With derived from HSE06, and from the study of doping limits (r2SCAN, against HSE06's band edges), we obtain for spinel MgSc2Se4 (Fd-3m) an energy span from the hole-doping limit to the electron-doping limit of 2.39 eV.